| formula | symmetry | system | method | remark | result |
|---|---|---|---|---|---|
| CsRbSe₅ | Cm | - | r2SCAN with spin–orbit coupling | - | SOC-induced valence-band spin splitting 0.00 meV; CB spin splitting 11 meV; conduction-band spin-splitting coefficient α 0.10 eV Å |
| RbCeZn2Cl8 | R-3 | - | HSE06 hybrid DFT | - | calculated direct gap Eg^dir 4.86 eV |
| ZrAgSn2 | P4/nmm | - | r2SCAN meta-GGA | - | SC gap 0.078 meV; London penetration length 58 nm; ξ 1000 nm; electronic specific heat coefficient γ including electron-phonon enhancement 6.6 mJ/(K² mol of formula units); N_↑(EF) + N_↓(EF) 0.48 per eV per atom; intraband plasma frequency Ωp 4.1 eV |
| In₄SnSe₃S | Pa-3 | - | r2SCAN+rVV10 | - | calculated density 5.58 g/cm3; formation energy with respect to competing phases -9 meV per atom; cohesion energy 3.41 eV atom⁻¹ |
| ML GaSe in contact with Mg(10-10) | - | - | r2SCAN+rVV10 | - | Wad (unrelaxed) 0.336 J m-2; interfacial spacing 2.86 Å; WF of the contact 3.698 eV; change in E_vac after adding the 2D layer 0.106 eV |
| Eu₂Co₃O₈ | C2/m | - | r2SCAN+U | - | average QTAIM atomic volume of Eu 15.9 Å3; average QTAIM atomic volume of Co 7.1 Å3; average QTAIM atomic volume of O 11.9 Å3 |
| RbNaCdSe₂ | P3m1 | - | r2SCAN+rVV10 | - | formation energy from the elements -1.11 eV atom⁻¹ |
| LaPd₂Ga₂ | P4/nmm | neutral Pd vacancy (V_Pd), Wyckoff position 2a at (0.75, 0.25, 0), Pd-rich limit | r2SCAN meta-GGA | - | formation enthalpy 1.42 eV |
| laitakarite (Bi4Se3) | R-3m | holes | r2SCAN with spin–orbit coupling | The undoped crystal's own electrons and holes change the coefficient by 10 μV/K or more up to 10²⁰ per cm³ at 300 K, up to 10²⁰ at 600 K and up to 10²¹ at 900 K, and the second set's often at heavier doping and lower temperature too. Those values, of which some even have their sign reversed, hang on the overlap, and on giving electrons and holes the same relaxation time. r2SCAN can close a real gap. HSE06 gives these bands no gap | maximum power factor divided by relaxation time at 600 K 6.4 ×10¹⁰ W/(m K² s); maximum power factor divided by relaxation time at 900 K 6.2 ×10¹⁰ W/(m K² s) |
| Ca₂Cu₃O₅ | Cmmm | - | r2SCAN meta-GGA | - | ∂Pa/∂T at constant strain at 300 K 4.3 MPa/K; temperature derivative of thermal pressure in the b direction at 300 K 4.0 MPa/K; compressive thermal stress along c per unit temperature rise in a fixed cell at 300 K 4.3 MPa/K |
| antimony thiophosphate | P-1 | Sb interstitial (Sbᵢ) | r2SCAN+rVV10 with HSE06 band edges | further charges may be stable | (3+/1−) level relative to the valence band maximum 1.45 eV; (3+/1−) level's depth below the conduction band minimum 1.29 eV |
| monoclinic ZrO2 | P21/c | Ca on Zr's site next to Si on Zr's site | r2SCAN meta-GGA | some electrons of Ca_Zr–Si_Zr(-3) may be the host's own | (2−/3−) level relative to the valence band maximum 4.38 eV |